At the PBEsol level, PbSn₃La₄O₄ (I4mm) shows a cell volume V (Z = 2) of 549.2 Å³ and a volume per atom of 22.88 Å³.
At the r²SCAN level, Ba₄TeI₄ (C2/m) shows a cell volume V of 842.9 Å³, a number of formula units Z of 2 and a volume per atom of 46.83 Å³.
At the r²SCAN level, PtAcLu (I4/mmm) shows a cell volume V (12 atoms) of 335.3 Å³ and a volume per atom of 27.94 Å³.
At the PET-OMat-S (machine-learned potential) level, MnNiF4 (Cmmm) (remark: not the ground state) shows a cell volume V (12 atoms) of 151.5 Å³.
According to HSE06, Pb₅Se₄Te (R3m) has a cell volume V (hexagonal axes) of 1024 Å³, a number of formula units Z of 3 and a volume per atom of 34.13 Å³.
According to PBE+U, EuAg4In8 (Fmmm) has a cell volume V of 1239 Å³ and a number of atoms in the cell of 52.
According to r2SCAN+rVV10, Ga₂SrB₂O₇ (Cmcm) has a cell volume V of 551.0 Å³ and a number of atoms in the cell of 48.
According to r2SCAN+U+rVV10, AlCoO₃ (P2₁/m) has a cell volume V of 98.60 Å³ and a number of atoms in the cell of 10.